* MgZnSi2N4 in Pc: PET-MAD-S 1.6 (machine-learned potential) unit-cell volume (16 atoms) 167.2 Å³
* Co3Pt3Al2 in Fmmm: DFT (PBEsol) cell volume V 414.7 Å³, number of atoms in the cell 32, volume per atom 12.96 Å³
* orthorhombic palladium disulfide (PdS2) in #58: SevenNet-l3i5 (machine-learned potential) unit cell volume 108.5 Å³, number of atoms in the cell 6
* BaCdGaF7 in C2/c: HSE06 hybrid DFT conventional cell volume 1135 Å³, number of formula units Z 8, volume per atom 14.19 Å³
* trigonal Li2Mg2O9W2 in #165: r2SCAN meta-GGA volume of the unit cell (30 atoms) 312.0 Å³
* tetragonal HfMnRhTi in #99: HSE06 hybrid DFT unit cell volume 60.07 Å³, number of formula units Z 1
* monoclinic CdSe5Sn5Te in #8: r2SCAN meta-GGA conventional cell volume (24 atoms) 676.1 Å³
* cubic Mg4O8SiSn in #216: DFT-LDA cell volume V 569.8 Å³, number of atoms in the cell 56, volume per atom 10.17 Å³
* rock-salt rubidium chloride: PBE+D3 unit cell volume (8 atoms) 307.1 Å³
* D022 NbNi3: r2SCAN meta-GGA unit cell volume 96.41 Å³, number of formula units Z 2
* hexagonal CdIn2O6Sn in #187: r2SCAN meta-GGA unit-cell volume (10 atoms) 138.6 Å³, volume per atom 13.86 Å³
* Cs3Bi2Br9 in P-3m1: vdW-DF3-opt2 unit cell volume (14 atoms) 526.4 Å³, volume per atom 37.60 Å³
* tetragonal GaNi2Ru in #123: DFT (PBEsol) volume of the unit cell (Z = 1) 47.80 Å³, volume per atom 11.95 Å³
* tetragonal Cu15Nb2S20Ta3 in #111: r2SCAN meta-GGA unit cell volume 827.2 Å³, number of atoms in the cell 40
* tetragonal Al2FeSc in #123: r2SCAN+rVV10 unit cell volume (Z = 1) 63.08 Å³, volume per atom 15.77 Å³
* hexagonal CuNaS in #187: PET-OMat-S (machine-learned potential) unit-cell volume 55.33 Å³, number of atoms in the cell 3, volume per atom 18.44 Å³